DFT results

amorphous Al<sub>2</sub>O<sub>3</sub> covered by Pt<sub>3</sub>Sr was studied in DFT-r2SCAN (remark: a learned potential made the glass), where its Φ<sub>m</sub>,vac (separated metal slab) equals 2.416 eV and its work per unit area to separate the interface without relaxation equals 1.793 J m⁻².

Ag3Ru on amorphous Al2O3 was studied in DFT-r2SCAN (remark: a learned potential made the glass), where its Φ<sub>m</sub>,vac (separated metal slab) equals 4.212 eV and its work per unit area to separate the interface without relaxation equals 0.551 J m⁻².

Within DFT-r2SCAN, amorphous HfSiO<sub>4</sub> covered by AlCr (remark: a learned potential made the glass) is found to have a Φ<sub>m</sub>,vac (separated metal slab) of 4.21 eV and a work per unit area to separate the interface without relaxation of 1.15 J m⁻².

amorphous HfO<sub>2</sub> covered by crystalline WYC<sub>2</sub>, with 4.5 O/nm² at the interface was studied in DFT-r2SCAN (remark: a learned potential made the glass), where its Φ<sub>m</sub>,vac (separated metal slab) equals 3.579 eV.